Formula	Space group	Functional	Remark	Bulk over shear modulus	Longitudinal sound speed [km/s]	Transverse sound speed [km/s]	Mean sound speed [km/s]	Debye temperature [K]	Minimum lattice thermal conductivity [W/(m K)]
monoclinic Pd5Pt2	#12	DFT-r2SCAN	metallic, and in good metals electrons carry most of the heat	3.48	4.38	2.00	2.25	272	0.77